Calculated properties

compound	space group	theory	remark	average sound velocity vm [km/s]	maximum sound velocity over all directions [km/s]	lowest elastic wave velocity along any direction [km/s]	acoustic impedance Z (polycrystal) [MRayl]	Cahill's glass limit of the phonon thermal conductivity at 300 K [W/m-K]
AlPtMg₂	P6₃/mmc	r2SCAN+rVV10	metallic, and in good metals electrons carry most of the heat	3.33	5.58	2.98	33.6	0.84